Compound; System; Theory; Remark; Result
selenium replacing germanium at the interface between NiGe(212) and Ge(001); 1.55 × 10¹⁴ atoms per square centimeter; r2SCAN; "the contact is strongly strained; an idealized interface; this method failed its lab check"; "energy relative to the main interface site (in place of Ge, in the interior of Ge) 1.69 eV; energy relative to the main interface site (in place of Ge, in the seventh atomic layer of Ge) 1.56 eV; energy relative to the main interface site (in place of Ge, in the third atomic layer of Ge) 0.65 eV; energy relative to the main interface site (in place of Ge, in the first atomic layer of Ge) 0.00 eV; energy relative to the main interface site (in place of Ge, in the second atomic layer of NiGe) 0.21 eV; energy relative to the main interface site (in place of Ge, in the interior of NiGe) 0.65 eV"
Te in place of Ge or Si at the interface of NiSi0.5Ge0.5(10-1) on Si0.5Ge0.5(111); 1.88×10¹⁴ per cm²; r2SCAN; "an idealized interface; this method failed its lab check"; "energy relative to the main interface site (in place of Ge, in the interior of Si0.5Ge0.5) 2.29 eV; energy relative to the main interface site (in place of Ge, in the third atomic layer of Si0.5Ge0.5) 1.44 eV; energy relative to the main interface site (in place of Ge, in the first atomic layer of Si0.5Ge0.5) 0.95 eV; energy relative to the main interface site (in place of Ge, in the first atomic layer of NiSi0.5Ge0.5) 0.00 eV; energy relative to the main interface site (in place of Si, in the first atomic layer of NiSi0.5Ge0.5) 0.44 eV; energy relative to the main interface site (in place of Ge, in the interior of NiSi0.5Ge0.5) 1.46 eV"
substitutional Se at the SiO2/Si(111) interface, Si site, abrupt interface model; 1.95 × 10¹⁴ atoms per square centimeter; HSE06; "another sort of site lies lower; energies inside the oxide are probably several eV too high; a lone dopant may differ; an idealized interface; this method failed its lab check"; "energy relative to the main interface site (in place of Si, in the interior of Si) 0.89 eV; energy relative to the main interface site (in place of Si, in the second atomic layer of Si) 0.00 eV; energy relative to the main interface site (in place of O, in the interface) -1.62 eV; energy relative to the main interface site (in place of Si, in the interior of SiO2) 7.99 eV"
Co in place of Ti at the interface of C49-TiSi2(010) on Si(001); 1.69×10¹⁴ per cm²; r2SCAN; "another sort of site lies lower; the contact is strongly strained; a lone dopant may differ; an idealized interface; this method failed its lab check"; "energy relative to the main interface site (as an interstitial, in the interior of Si) 2.22 eV; energy relative to the main interface site (as an interstitial, in the interface) -0.03 eV; energy relative to the main interface site (in place of Ti, in the second atomic layer of C49-TiSi2) 0.00 eV; energy relative to the main interface site (in place of Ti, in the interior of C49-TiSi2) 1.70 eV; energy relative to the main interface site (in place of Si, in the interior of C49-TiSi2) 1.05 eV; energy relative to the main interface site (as an interstitial, in the interior of C49-TiSi2) 1.11 eV"